Simulation summary

Task: estimate the r2SCAN result for WCoNi6 (Fmmm) (remark: other calculations of this phase find no net moment).
Answer: net magnetic moment 3.22 μB/formula unit

Q: What does r2SCAN give for quartz-type BAsO4 (P3121)?
A: The total magnetic moment per formula unit is 0.00 μB.

Q: What does r2SCAN+rVV10 give for KPd3Te4 (Fmm2)?
A: The total spin moment is 0.00 μB/formula unit.

Q: What does rev-vdW-DF2 give for Ag3(SO4)F (P-43m)?
A: The magnetic moment is 0.00 μB/formula unit.

Task: estimate the r2SCAN+rVV10 result for RaCaTi2O6 (Pm-3m).
Answer: net moment 0.00 μB/formula unit

Task: estimate the r2SCAN result for Mn2Fe6S11 (C2).
Answer: magnetic moment 0.00 μB per formula unit

Q: What does r2SCAN give for Y2Co3Al9 (C2/c)?
A: The total magnetic moment per formula unit is 0.00 μB.

Q: What does r2SCAN give for V2SCl2 (R3m)?
A: The total magnetic moment is 0.00 μB/formula unit.

Task: estimate the PBEsol result for Fe2RuNi (R-3m) (remark: another spin order may be lower).
Answer: total spin moment per formula unit 4.75 μB

Task: estimate the r2SCAN result for Zr6Zn23Si (Fm-3m).
Answer: total spin moment per formula unit 0.00 μB

Q: What does r2SCAN give for Ce6Mg23P (Fm-3m)?
A: The net moment per formula unit is 8.11 μB.

Task: estimate the optB88-vdW result for SnVS4 (R3m) (remark: another spin order may be lower).
Answer: net magnetic moment 0.93 μB/formula unit

Q: What does r2SCAN give for Sc7Al8WF48 (R-3) (remark: the magnetic order is undecided)?
A: The total magnetic moment per formula unit is 3.00 μB.

Q: What does PBEsol give for Fe2Co3Ge (P-3m1)?
A: The total spin moment is 9.82 μB/formula unit.

Task: estimate the HSEsol result for BaMg5Sb4 (P-3m1).
Answer: total magnetic moment 0.00 μB per formula unit

Q: What does PBE give for GdHgAl (P63/mmc) (remark: another spin order may be lower)?
A: The magnetic moment per formula unit is 7.36 μB.

Task: estimate the r2SCAN+rVV10 result for BiAl2Se5 (C2/m).
Answer: magnetic moment per formula unit 0.00 μB

Q: What does r2SCAN+rVV10 give for Cs2S2O6 (P63mc)?
A: The net moment m per formula unit is 0.00 μ_B.

Task: estimate the r2SCAN result for Ba2Ni2Rh (P-3m1).
Answer: total spin moment per formula unit 0.00 μB

Task: estimate the r2SCAN result for Na2Sr2PbO5 (C2).
Answer: total magnetic moment 0.00 μB/formula unit

Task: estimate the PBE result for HfFe6Ge6-type LuMn6Sn6 (remark: other calculations of this phase find no net moment).
Answer: total magnetic moment 12.69 μB/formula unit

Q: What does r2SCAN give for Ti3C (P6322)?
A: The magnetic moment is 0.00 μB/formula unit.

Q: What does r2SCAN give for Pt2PbSn (P-6m2)?
A: The magnetic moment is 0.00 μB per formula unit.

Q: What does r2SCANh give for TlInS2 (I-42d)?
A: The net magnetic moment is 0.00 μB per formula unit.

Task: estimate the r2SCAN result for Lu2CTe (P63/mmc).
Answer: magnetic moment 0.00 μB/formula unit

Task: estimate the r2SCAN+rVV10 result for Nb12Re5S2 (I4/mmm).
Answer: total spin moment 0.00 μB/formula unit

Task: estimate the vdW-DF3-opt2 result for InBi (P4/nmm).
Answer: magnetic moment per formula unit 0.00 μB

Task: estimate the PBE result for Li2EuGeS4 (I-42m) (remark: in its own antiferromagnetic order).
Answer: net moment per formula unit 0.00 μB

Task: estimate the r2SCAN+U result for Mg9Ni6Ga4O21 (P-1) (remark: the magnetic order is undecided).
Answer: total spin moment 4.0 μB per formula unit

Q: What does r2SCAN give for Ba4Dy2Cu6NiO15 (Cmmm) (remark: 4f moments left out)?
A: The net moment m per formula unit is 0.00 μ_B.

Q: What does PBEsol give for Fe4Co3Ni (Pmmm) (remark: another spin order may be lower)?
A: The total spin moment is 16.69 μB/formula unit.

Task: estimate the r2SCAN result for Cs2TiBr6 (Fm-3m).
Answer: total spin moment per formula unit 0.00 μB